* 3C-SiC (F-43m): r2SCAN+rVV10 volume of the conventional unit cell 82.40 Å³, number of atoms in the cell 8, volume per atom 10.30 Å³
* RhW2Ti3 (P4/mmm): PBEsol unit cell volume 90.62 Å³, number of formula units Z 1
* NiCu3Pd4Mn (Fmm2): MACE-MPA-0 (machine-learned potential) cell volume V (Z = 4) 494.5 Å³
* TaNbO5 (P21/m): PBEsol conventional cell volume (Z = 2) 191.6 Å³
* Zr2NS (P4/mmm): SevenNet-0 (machine-learned potential) cell volume (Z = 1) 59.51 Å³
* C6H4BrNO (P21): rVV10 unit cell volume (26 atoms) 304.2 Å³
* ZrHfCo4SiGe3 (Amm2): PBE cell volume V 287.5 Å³, number of formula units Z 2
* Ru2Pu (Fd-3m): r²SCAN cell volume 427.2 Å³, number of atoms in the cell 24
* Ti3MoRh (Cmcm): r²SCAN cell volume (20 atoms) 310.0 Å³
* Tl2Pd4Na3 (Immm): r²SCAN unit cell volume 413.5 Å³, number of formula units Z 2
* GaCsSe2-mC64: r2SCAN+rVV10 unit cell volume 2015 Å³, number of atoms in the cell 64
* Ac2SrTe2Se (Immm): r2SCAN+rVV10 volume of the conventional unit cell (Z = 2) 419.3 Å³
* NbCrI6 (P-31m): r2SCAN+rVV10 unit cell volume 290.9 Å³, number of atoms in the cell 8
* CuPd3La2Si4 (P-4m2): PBEsol unit cell volume 176.5 Å³, number of formula units Z 1
* AlIrTiCa (F-43m): r²SCAN unit cell volume 269.0 Å³, number of formula units Z 4
* SnIn2Rh2 (P-3m1): rev-vdW-DF2 volume of the unit cell 96.63 Å³, number of formula units Z 1, volume per atom 19.33 Å³
* Mn4MoSiB2 (I4/mcm): r²SCAN cell volume (Z = 4) 363.2 Å³
* GaSbO4 (Cmmm): LDA volume of the conventional unit cell (Z = 2) 126.6 Å³
* Ag3Ni (Pm-3m): EAM (force field) volume of the unit cell 63.44 Å³, number of atoms in the cell 4
* La3Ag6In5 (Immm): r²SCAN cell volume V 666.4 Å³, number of atoms in the cell 28
* CuTi3 (P4/mmm): PBEsol cell volume (Z = 1) 60.90 Å³, volume per atom 15.23 Å³
* V5K3O14 (P31m): r2SCAN+rVV10 conventional cell volume 315.5 Å³, number of atoms in the cell 22
* MgS (P42/mnm): PET-MAD-S 1.6+D3(BJ) (machine-learned potential) cell volume (Z = 4) 186.5 Å³
* Mg3La2Sb4 (P-3m1): r2SCAN+rVV10 cell volume V 567.9 Å³, number of atoms in the cell 18
* Ga5AlPBi5 (P3m1): r²SCAN cell volume V 360.3 Å³, number of formula units Z 1
* ZnPt(CN)4 (P42/mcm): r²SCAN unit cell volume 385.4 Å³, number of atoms in the cell 20, volume per atom 19.27 Å³
* Nb5VNi2 (P-4m2): SOGGA volume of the conventional unit cell (Z = 1) 121.8 Å³
* Cd4ZnSeTe4 (Imm2): PBEsol unit cell volume (20 atoms) 631.3 Å³
* Mg2BaP2O8 (P-3): HSE06 volume of the conventional unit cell 199.9 Å³, number of atoms in the cell 13
* tetragonal Heusler SnFeRh2: LDA unit-cell volume 113.5 Å³, number of atoms in the cell 8, volume per atom 14.19 Å³
* Hf6Bi2As (P-62m): r2SCAN+SOC unit-cell volume (Z = 1) 194.7 Å³, volume per atom 21.63 Å³
* CuPt (Pm-3m): r²SCAN volume of the unit cell (Z = 1) 26.85 Å³